First-principles data

| Crystal | Space group | Functional | Result |
|---|---|---|---|
| B<sub>2</sub>W | R-3m | PET-OMAD-S (machine-learned potential) | cell volume (hexagonal axes, 18 atoms) 163.4 Å³ |
| Mg<sub>3</sub>RhRu<sub>2</sub>Sn<sub>3</sub> | P-62m | r²SCAN | cell volume 157.2 Å³; number of atoms in the cell 9 |